Simulation summary

## tetragonal ThMn2GaGe (thorium manganese gallium germanide) (P4/nmm)
LDA results
lead of the lowest order, collinear or not, over parallel spins: 89 meV per magnetic atom

## tetragonal Mn3SiN4 (I-42m)
r2SCAN results
lead of the lowest order, collinear or not, over parallel spins: 248 meV per magnetic atom